DFT results

Formula & Symmetry & System & Method & Remark & Result \\
\hline
Be2GeSiN4 & I-4 & (112) surface & DFT-r2SCAN & may be polar & surface energy per unit area 3.11 J m⁻² \\
Ga$_3$In$_2$Y$_3$O$_{12}$ garnet & - & - & DFT-r2SCAN & - & Y 4d orbital occupancy per atom 1.1; yttrium 4d band centre (filled states only, valence band top at zero) -2.53 eV; In 5s orbital occupancy per atom 0.5; indium 5s band centre (filled states only, valence band top at zero) -4.65 eV; In 5p orbital occupancy per atom 0.7; indium 5p band centre (filled states only, valence band top at zero) -2.89 eV \\
Sc4GaGeC2 & P-6m2 & - & DFT-r2SCAN & - & ⟨q$_{Bader}$⟩(Sc) 1.66 e; ⟨q$_{Bader}$⟩(Ga) -1.11 e; ⟨q$_{Bader}$⟩(Ge) -1.13 e; ⟨q$_{Bader}$⟩(C) -2.20 e \\
monoclinic YPrNBr$_3$ & C2/m & - & DFT-HSE06 & 4f levels left out & theoretical lowest direct bandgap 3.41 eV \\
(11-20)-oriented rhombohedral Au$_3$CuTeSe surface & R3m & - & r2SCAN+rVV10 & - & surface energy per unit area 0.18 J m⁻² \\
tetragonal GdNaO$_2$ & I4$_1$/amd & - & DFT-r2SCAN & - & magnitude of the Gd quadrupole coupling constant 151 MHz; maximum gadolinium nuclear quadrupole resonance (NQR) frequency 75.4 MHz; principal component of the electric field gradient at the oxygen site -0.74 ×10²¹ V/m²; quadrupole asymmetry parameter for oxygen 0.78; magnitude of the O quadrupole coupling constant 0.457 MHz; maximum oxygen nuclear quadrupole resonance (NQR) frequency 0.125 MHz \\
BaAg2SnSeS3 & P1 & S on Se's site, in the growth that favours it most & r2SCAN+rVV10 with HSE06 band edges & further charges may be stable & formation energy for E$_F$ in the middle of the band gap -0.05 eV \\
rhombohedral ScSbSe$_3$ & R3m & Sc antisite on the Sb site (Sc$_{\mathrm{Sb}}$), at the chemical potential limit most favorable to the defect & r2SCAN+rVV10 with HSE06 band edges & - & charge-state 0 formation energy (E$_F$ at the VB maximum) 0.05 eV \\
cubic CuTcSc$_2$ & Fm-3m & - & DFT-PBEsol & - & electron-phonon resistivity ρ$_e$-ph at 300 K in the lowest-resistivity direction (SOC included) 12.66 μΩ·cm; anisotropy of the resistivity tensor (largest/smallest eigenvalue) with spin-orbit effects 1.00; Ziman resistivity ρ$_e$-ph at T = 77 K with spin-orbit coupling (SOC) 1.74 μΩ·cm; phonon-limited (1/ρ)(dρ/dT) at T = 300 K (with SOC) 0.370 % per K; Drude momentum relaxation time at T = 300 K including spin–orbit interaction 20.6 fs; plasma frequency (PBEsol+SOC) 4.33 eV \\
tetragonal Ca$_4$SiP & P4/mmm & - & DFT-r2SCAN & - & principal component of the electric field gradient at the calcium site -1.06 ×10²¹ V/m²; quadrupole asymmetry parameter for calcium 0.73; magnitude of the Ca quadrupole coupling constant 1.05 MHz; maximum calcium nuclear quadrupole resonance (NQR) frequency 0.212 MHz; principal component of the electric field gradient at the silicon site 0.48 ×10²¹ V/m²; quadrupole asymmetry parameter for silicon 0.00 \\
monoclinic AgPSe$_3$ & C2/m & - & r2SCAN+rVV10 & without LO-TO splitting & maximum zone-center phonon frequency (no LO-TO splitting) 466 1/cm \\
cubic IrRhTi$_2$ & Fm-3m & - & DFT-r2SCAN & - & ΔH$_f$ -0.84 eV/atom \\
triclinic C$_{24}$H$_{26}$CuO$_4$ & P-1 & - & r2SCAN+rVV10 & - & valence-band separation E$_{v1}$ − E$_{v2}$ within the VBM spin channel 0.35 eV; energy separation between the spin-up and spin-down valence-band maxima 0.27 eV \\
rhombohedral In1 O6 Rh1 Sr3 & R-3c & Li$_\text{Sr}$ & r2SCAN with HSE06 band edges & further charges may be stable & emission FWHM at 300 K for electron capture in charge state 0 0.52 eV \\
zinc-blende CdSe & - & holes & r2SCAN+SOC & The undoped crystal's own electrons and holes change the coefficient by 10 μV/K or more up to 10¹⁸ per cm³ at 900 K, and the second set's often at heavier doping and lower temperature too. Those values hang on the gap, and on giving electrons and holes the same relaxation time. r2SCAN usually makes a gap too narrow. HSE06 gives these bands a gap of 1.39 eV & Seebeck coefficient S at T = 900 K and doping concentration 1e+18 cm⁻³ 640 μV K⁻¹; Seebeck coefficient S at T = 900 K and doping concentration 1e+19 cm⁻³ 484 μV K⁻¹; Seebeck coefficient S at T = 900 K and doping concentration 1e+20 cm⁻³ 292 μV K⁻¹; Seebeck coefficient S at T = 900 K and doping concentration 1e+21 cm⁻³ 140 μV K⁻¹ \\
ZnTe(100)/ZnSnSb$_2$(100) heterostructure, fit 3 & - & - & r2SCAN+rVV10 with HSE06 band edges & not checked against measurements & valence band lineup (ZnTe measured from ZnSnSb$_2$) -0.53 eV; conduction band lineup (ZnTe measured from ZnSnSb$_2$) 1.15 eV \\
ScIr2O6 & P-31m & - & DFT-r2SCAN & - & maximum on-site magnetic moment 0.62 Bohr magnetons; saturation magnetization 0.00 T; absolute DOS spin polarization at E$_F$ 0.00 %; energy of the lowest non-ferromagnetic order relative to the ferromagnetic state -15 meV per magnetic atom \\
orthorhombic InBiTe & Pnma & - & r2SCAN+rVV10 & - & u$_{rms}$(Bi) along a at 298 K 0.129 Å; √⟨u_b²⟩ of Bi at 298 K 0.124 Å; root-mean-square displacement of bismuth along the c axis at 298 K 0.138 Å; u$_{rms}$(In) along a at 298 K 0.123 Å; √⟨u_b²⟩ of In at 298 K 0.127 Å; root-mean-square displacement of indium along the c axis at 298 K 0.151 Å \\
tetragonal GaAg$_2$Ca$_3$ & P4/mmm & - & DFT-r2SCAN & - & elastic tensor component C$_{11}$ 59.1 GPa; elastic tensor component C$_{12}$ 30.2 GPa; elastic tensor component C$_{13}$ 32.9 GPa; elastic tensor component C$_{33}$ 59.7 GPa; elastic tensor component C$_{44}$ 28.1 GPa; elastic tensor component C$_{66}$ 27.1 GPa \\
olivine-type Al$_2$MgS$_4$ & - & - & DFT-r2SCAN & - & convex hull distance ΔE$_{hull}$ 0.0 meV/atom; atomisation energy per atom 4.36 eV/atom; ρ 2.55 g cm⁻³ \\
mitrofanovite Pt3Te4 & R-3m & - & r2SCAN+rVV10 & - & reflectivity at 450 nm 63 %; reflectivity at 550 nm 67 %; reflectivity at 633 nm 64 %; reflectivity at 650 nm 64 % \\
Nd4Al2O9 & P21/c & - & DFT-r2SCAN & 4f moments left out & net magnetic moment μ 0.00 μ_B/atom \\
orthorhombic V$_2$HfN & Cmc2$_1$ & - & DFT-PBEsol & - & ΔH$_f$ -0.81 eV/atom \\
cubic Zn$_2$AuTi & F-43m & - & DFT-PBEsol & - & lowest zone-center optical phonon frequency (negative if imaginary) 120.5 1/cm; λ 0.497; electron mean free path at 300 K 3.685 nm \\